First-principles data

At the PBEsol level, CScSnZr in P63mc shows a compression modulus of 119 GPa.

According to r2SCAN+rVV10, NaB(OH)4 (2L) has a separation work of 0.553 J/m², an interlayer shear stiffness of 20.0 GPa/nm and a vertical separation Δz from the lower layer's top atom to the upper layer's bottom atom of 0.008 Å.

According to r2SCAN, Ca3Hf2NbN6 in C2/m has a volume of 13 Å³/atom.

According to r2SCAN+rVV10, 2H-VS2 in P63/mmc has an in-plane electron effective mass m*_ab of 1.3 m0 and a conduction-band effective mass along c of 29 m0.

At the PET-OMat-S (machine-learned potential) level, BGa3P4 in Amm2 shows an elastic-constant Debye temperature T_D of 476.3 K.

At the r2SCAN level, HP-B3O5Rb shows an energy above the convex hull of 11 meV atom⁻¹, an energy of cohesion of 6.30 eV per atom and a mass density of 3.37 g/cm^3.

According to r2SCAN, CaBi2Ta2O9 in C2/m has an average electron effective mass of 0.48 m0.

According to r2SCAN+rVV10, YBO3 in Cmcm has a formation energy per atom of -3.4 eV per atom.